## distrontium silicate (Sr2SiO4) (space group Fddd, #70)
PBE0+SOC results
lowest q = 0 optical phonon frequency ν_opt (minus sign if imaginary): 70.55 cm⁻¹

## magnesium metavanadate (MgV2O6) (space group C2/m, #12), -1.6% (001) biaxial strain
PBEsol results
remark: doubtful: this method may have relaxed the cell to another structure than the given one
lowest q = 0 optical phonon frequency ν_opt (minus sign if imaginary): 98.81 cm⁻¹
relative permittivity ε_r (electronic contribution, averaged over directions): 4.147

## rock-salt hafnium(IV) carbide, +1.5% uniaxial deformation along [110]
HSE06 results
lowest q = 0 optical phonon frequency ν_opt (minus sign if imaginary): 397.5 cm⁻¹

## NiSn (space group P63/mmc)
PBEsol results
lowest q = 0 optical phonon frequency ν_opt (minus sign if imaginary): 138.4 cm⁻¹